First-principles data

SnInAgO4 (#26)
functional: PBEsol
cell volume: 181.8 Å³
number of atoms in the cell: 14

Fe2CeSr3O9 (#164)
functional: r²SCAN+U
cell volume (Z = 1): 196.5 Å³

Ni3Pb2O8 (#12)
functional: r²SCAN+U
cell volume (26 atoms): 327.3 Å³

ZnGeSb2 (#115)
functional: r2SCAN
cell volume (Z = 1): 113.9 Å³

NbHf (#65)
functional: LDA
cell volume (4 atoms): 74.51 Å³
volume per atom: 18.63 Å³

AlLuB2O6 (#148)
functional: HSE06
cell volume (hexagonal axes): 286.3 Å³
number of formula units Z: 3

orthorhombic SiS2
functional: r²SCAN+rVV10
cell volume (12 atoms): 292.0 Å³

Al3PdZr3Ge2 (#189)
functional: PBEsol
cell volume: 154.2 Å³
number of atoms in the cell: 9

TaBiSe4 (#12)
functional: r²SCAN+D3(BJ)
cell volume (Z = 2): 318.0 Å³
volume per atom: 26.50 Å³

Na10K11Cl21 (#12)
functional: r²SCAN+rVV10
cell volume (Z = 2): 2220 Å³

K3PuZr2Te6 (C2/m)
functional: r²SCAN+rVV10
cell volume (24 atoms): 792.0 Å³

C6Br6 (#14)
functional: r²SCAN+D3(BJ)
cell volume (Z = 2): 504.3 Å³

Mg3CdO4 (#156)
functional: PW91
cell volume: 108.1 Å³
number of formula units Z: 1

Cd2CaS3 (#65)
functional: PBE+D3
cell volume: 293.2 Å³
number of formula units Z: 2
volume per atom: 24.43 Å³

LuLaO3 (#156)
functional: PBEsol
cell volume: 213.8 Å³
number of formula units Z: 3

Ta2GaScO8 (#44)
functional: PBE
cell volume: 281.2 Å³
number of atoms in the cell: 24